DFT results

With r²SCAN, we obtain for CaInIrZn in No. 12 a mean Bader charge (Ca) of 1.39 e, a mean Bader charge (Ir) of -1.56 e, a mean Bader charge (Zn) of 0.02 e and a mean Bader charge (In) of 0.15 e.
Calculations on At2CaCl2Cs2 in No. 139 with r2SCAN+rVV10 yield a mean Bader charge (Cs) of 0.82 e, a mean Bader charge (Ca) of 1.56 e, a mean Bader charge (At) of -0.76 e and a mean Bader charge (Cl) of -0.84 e.
Calculations on Br4IPd in No. 2 with r2SCAN+rVV10 yield a mean Bader charge (Pd) of 0.65 e, a mean Bader charge (I) of 0.30 e and a mean Bader charge (Br) of -0.24 e.
With r2SCAN+rVV10, we obtain for Ba2S8Ti3 in No. 12 a mean Bader charge (Ba) of 1.50 e, a mean Bader charge (Ti) of 1.90 e and a mean Bader charge (S) of -1.09 e.
With r2SCAN+rVV10, we obtain for La4NPSe2 in No. 10 a mean Bader charge (La) of 1.62 e, a mean Bader charge (P) of -1.84 e, a mean Bader charge (N) of -1.87 e and a mean Bader charge (Se) of -1.39 e.
With r²SCAN, we obtain for Y2Pd4Pt2B in I4/mmm a mean Bader charge (Y) of 1.82 e, a mean Bader charge (Pd) of -0.49 e, a mean Bader charge (Pt) of -0.97 e and a mean Bader charge (B) of 0.27 e.
Calculations on Cu6GdNaO8 in No. 200 with r2SCAN+U yield a mean Bader charge (Na) of 0.88 e, a mean Bader charge (Gd) of 2.12 e, a mean Bader charge (Cu) of 1.06 e and a mean Bader charge (O) of -1.17 e.
Calculations on Fe2Ni7 in No. 162 with r²SCAN yield a mean Bader charge (Fe) of 0.37 e and a mean Bader charge (Ni) of -0.10 e.
Calculations on Ca2CoNpO6 in No. 14 with r2SCAN+U yield a mean Bader charge (Ca) of 1.61 e, a mean Bader charge (Co) of 1.44 e, a mean Bader charge (Np) of 2.73 e and a mean Bader charge (O) of -1.23 e.
With r²SCAN, we obtain for BeNa4P2 in No. 166 a mean Bader charge (Na) of 0.81 e, a mean Bader charge (Be) of 1.51 e and a mean Bader charge (P) of -2.38 e.
With r²SCAN, we obtain for Ca11Mn2N10 in No. 8 a mean Bader charge (Ca) of 1.43 e, a mean Bader charge (Mn) of 0.95 e and a mean Bader charge (N) of -1.76 e.
With r2SCAN+rVV10, we obtain for BH7N2 in No. 60 a mean Bader charge (B) of 1.93 e, a mean Bader charge (N) of -0.87 e and a mean Bader charge (H) of -0.03 e.
With r2SCAN+rVV10, we obtain for C12H18MoS6 in P-1 a mean Bader charge (Mo) of 1.45 e, a mean Bader charge (C) of -0.11 e, a mean Bader charge (H) of 0.04 e and a mean Bader charge (S) of -0.14 e.
With r²SCAN, we obtain for AmLi6O6 in No. 166 a mean Bader charge (Li) of 0.89 e, a mean Bader charge (Am) of 2.51 e and a mean Bader charge (O) of -1.31 e.
Calculations on O15P5Sb in No. 11 with r2SCAN+rVV10 yield a mean Bader charge (Sb) of 3.27 e, a mean Bader charge (P) of 3.86 e and a mean Bader charge (O) of -1.51 e.
With r²SCAN, we obtain for Pd5Sn in No. 12 a mean Bader charge (Pd) of -0.18 e and a mean Bader charge (Sn) of 0.90 e.
Calculations on V12Ga3As in Pmmm with r²SCAN yield a mean Bader charge (V) of 0.42 e, a mean Bader charge (Ga) of -1.18 e and a mean Bader charge (As) of -1.51 e.
Calculations on AsCa3Pt8 in No. 160 with r²SCAN yield a mean Bader charge (Ca) of 1.44 e, a mean Bader charge (Pt) of -0.55 e and a mean Bader charge (As) of 0.10 e.
With r2SCAN+rVV10, we obtain for Rb2Pm2US6 in C2/m a mean Bader charge (Rb) of 0.82 e, a mean Bader charge (Pm) of 1.95 e, a mean Bader charge (U) of 2.14 e and a mean Bader charge (S) of -1.28 e.
Calculations on Ce2NpZrN6 in P21/c with r²SCAN yield a mean Bader charge (Ce) of 2.08 e, a mean Bader charge (Np) of 2.35 e, a mean Bader charge (Zr) of 2.39 e and a mean Bader charge (N) of -1.48 e.
With r²SCAN, we obtain for CaLa in No. 164 a mean Bader charge (Ca) of 0.67 e and a mean Bader charge (La) of -0.36 e.
With r²SCAN, we obtain for Au5RhSc6 in No. 65 a mean Bader charge (Sc) of 1.65 e, a mean Bader charge (Rh) of -1.60 e and a mean Bader charge (Au) of -1.66 e.
Calculations on AgSbH2Cl8 in C2/m with r2SCAN+rVV10 yield a mean Bader charge (Ag) of 0.64 e, a mean Bader charge (Sb) of 2.34 e, a mean Bader charge (H) of 0.36 e and a mean Bader charge (Cl) of -0.46 e.
Calculations on AuPt3Sn4Y2 in No. 115 with r²SCAN yield a mean Bader charge (Y) of 1.79 e, a mean Bader charge (Pt) of -1.49 e, a mean Bader charge (Au) of -0.93 e and a mean Bader charge (Sn) of 0.45 e.